Computed values

With WC, we obtain for AlIn6P4As3 in R3m a cell volume V (hexagonal axes) of 1099 Å³ and a number of formula units Z of 3.
With PBE+D3, we obtain for BiSbTe3 in R3m a cell volume V (hexagonal axes, Z = 3) of 501.7 Å³ and a volume per atom of 33.45 Å³.
Calculations on Y2PtSe in Cmcm with DFT (r2SCAN) yield a cell volume V of 373.8 Å³, a number of formula units Z of 4 and a volume per atom of 23.36 Å³.
With DFT (PBEsol), we obtain for Mg3SeTe2 in P-3m1 a cell volume V of 143.2 Å³ and a number of atoms in the cell of 6.
With DFT (PBEsol), we obtain for Zn7Cu2La3 in C2/m (remark: doubtful: it relaxed to a cell whose proportions differ from the given one's by over 8%) a cell volume V of 437.4 Å³ and a number of formula units Z of 2.
Calculations on NiCo2Si6 in I4/mmm with SevenNet-l3i5 (machine-learned potential) yield a cell volume V of 232.5 Å³, a number of atoms in the cell of 18 and a volume per atom of 12.92 Å³.
With PET-MAD-S 1.6 (machine-learned potential), we obtain for AlGa2NAs2 in I-4m2 a cell volume V (Z = 2) of 221.4 Å³.
Calculations on Pb2SeTe in R-3m with DFT (PBEsol) yield a cell volume V (hexagonal axes, 12 atoms) of 369.4 Å³.
Calculations on CoHfTa2O8 in P2 with PBE+U yield a cell volume V of 142.6 Å³, a number of atoms in the cell of 12 and a volume per atom of 11.88 Å³.
Calculations on NbSiC2 in P3m1 with PET-MAD-S 1.6 (machine-learned potential) yield a cell volume V (8 atoms) of 98.18 Å³ and a volume per atom of 12.27 Å³.
Calculations on Cr3Mn2KTe8 in C2/m with r²SCAN+rVV10 yield a cell volume V (28 atoms) of 757.7 Å³.
Calculations on RbRuI3 in P63/mmc with DFT (r2SCAN) yield a cell volume V (Z = 2) of 367.8 Å³.